DFT results

Compound & Space group & Theory & Shear modulus μ [GPa] & Elastic modulus [GPa] & Poisson's ratio & Density ρ [g/cc] & K [GPa] & Universal elastic anisotropy index \\
\hline
W₂Fe₃Si & P6₃/mmc, no. 194 & r2SCAN & 136 & 343 & 0.26 & 12.3 & 237 & 0.05 \\